{"compound": "La3Zn4Ga4", "space_group": "Immm", "method": "r²SCAN", "permittivity at 633 nm (ε1)": 3.0, "permittivity at 633 nm (ε2)": 18}
{"compound": "CaLaAu2", "space_group": "P2_1/m", "method": "r²SCAN", "permittivity at 633 nm (ε1)": -6.8, "permittivity at 633 nm (ε2)": 11}
{"compound": "Sr2CaAu2", "space_group": "P4/mbm", "method": "r²SCAN", "permittivity at 633 nm (ε1)": -11, "permittivity at 633 nm (ε2)": 10}
{"compound": "Sr3Ga3Al8", "space_group": "Immm", "method": "r²SCAN", "permittivity at 633 nm (ε1)": -2.9, "permittivity at 633 nm (ε2)": 28}
{"compound": "Lu5Si3C", "space_group": "P6_3/mcm", "method": "r²SCAN", "permittivity at 633 nm (ε1)": 5.8, "permittivity at 633 nm (ε2)": 13}
{"compound": "MnCoPt2", "space_group": "P4/mmm", "method": "r²SCAN", "permittivity at 633 nm (ε1)": -0.55, "permittivity at 633 nm (ε2)": 31}
{"compound": "MnRhSi", "space_group": "P-62m", "method": "r²SCAN", "permittivity at 633 nm (ε1)": 4.5, "permittivity at 633 nm (ε2)": 17}
{"compound": "ScMn2Al4", "space_group": "I4/mmm", "method": "r²SCAN", "permittivity at 633 nm (ε1)": 3.0, "permittivity at 633 nm (ε2)": 17}
{"compound": "Hf2MoGa", "space_group": "P4/mmm", "method": "r²SCAN", "permittivity at 633 nm (ε1)": 8.7, "permittivity at 633 nm (ε2)": 17}
{"compound": "Y5PdCu4", "space_group": "P4/mmm", "method": "r²SCAN", "permittivity at 633 nm (ε1)": -4.1, "permittivity at 633 nm (ε2)": 5.8}
{"compound": "Y3AgIn2", "space_group": "P-3m1", "method": "r²SCAN", "permittivity at 633 nm (ε1)": 0.12, "permittivity at 633 nm (ε2)": 20}
{"compound": "Ca4PtAu", "space_group": "C2/c", "method": "r²SCAN", "permittivity at 633 nm (ε1)": -9.7, "permittivity at 633 nm (ε2)": 9.5}
{"compound": "Sc6Mg2C", "space_group": "Fm-3m", "method": "r²SCAN", "permittivity at 633 nm (ε1)": -2.1, "permittivity at 633 nm (ε2)": 12}
{"compound": "SrIr3Sn2", "space_group": "P6/mmm", "method": "r²SCAN", "permittivity at 633 nm (ε1)": -3.3, "permittivity at 633 nm (ε2)": 17}
{"compound": "SrScPt2Ga", "space_group": "I-4m2", "method": "r²SCAN", "permittivity at 633 nm (ε1)": 1.4, "permittivity at 633 nm (ε2)": 12}
{"compound": "AgPd4Te8", "space_group": "F-43m", "method": "r2SCAN+rVV10", "permittivity at 633 nm (ε1)": -0.24, "permittivity at 633 nm (ε2)": 15}
{"compound": "La4GaGe2", "space_group": "I-42d", "method": "r²SCAN", "permittivity at 633 nm (ε1)": 3.0, "permittivity at 633 nm (ε2)": 16}
{"compound": "Ca2HfZrP4", "space_group": "P2/m", "method": "r²SCAN", "permittivity at 633 nm (ε1)": 4.4, "permittivity at 633 nm (ε2)": 16}
{"compound": "Nb2NiIr5", "space_group": "Amm2", "method": "r²SCAN", "permittivity at 633 nm (ε1)": 17, "permittivity at 633 nm (ε2)": 32}
{"compound": "HfPtAl", "space_group": "P-62c", "method": "r²SCAN", "permittivity at 633 nm (ε1)": 5.4, "permittivity at 633 nm (ε2)": 27}
{"compound": "Y2SnSi2", "space_group": "P4/mbm", "method": "r²SCAN", "permittivity at 633 nm (ε1)": -4.2, "permittivity at 633 nm (ε2)": 26}
{"compound": "Nb4InC2S", "space_group": "P-6m2", "method": "r²SCAN", "permittivity at 633 nm (ε1)": -1.5, "permittivity at 633 nm (ε2)": 17}
{"compound": "MgCo4P2", "space_group": "P4_2/mnm", "method": "r²SCAN", "permittivity at 633 nm (ε1)": -5.9, "permittivity at 633 nm (ε2)": 22}
{"compound": "V4Mo3Ru", "space_group": "Pmmm", "method": "r²SCAN", "permittivity at 633 nm (ε1)": -4.3, "permittivity at 633 nm (ε2)": 34}
{"compound": "Y2TiIr4Si3", "space_group": "P-4m2", "method": "r²SCAN", "permittivity at 633 nm (ε1)": 8.8, "permittivity at 633 nm (ε2)": 15}
{"compound": "Y10Ga3Te3", "space_group": "P-62m", "method": "r²SCAN", "permittivity at 633 nm (ε1)": 3.0, "permittivity at 633 nm (ε2)": 15}
{"compound": "La9Ga4", "space_group": "I4/m", "method": "r²SCAN", "permittivity at 633 nm (ε1)": -4.3, "permittivity at 633 nm (ε2)": 27}
{"compound": "Y2RhIrGa2", "space_group": "Pmc2_1", "method": "r²SCAN", "permittivity at 633 nm (ε1)": 5.5, "permittivity at 633 nm (ε2)": 18}
{"compound": "TiTa2Mo6", "space_group": "P-31m", "method": "r²SCAN", "permittivity at 633 nm (ε1)": -3.7, "permittivity at 633 nm (ε2)": 26}
{"compound": "LaPt2Ge2", "space_group": "P2_1/m", "method": "r²SCAN", "permittivity at 633 nm (ε1)": -3.0, "permittivity at 633 nm (ε2)": 13}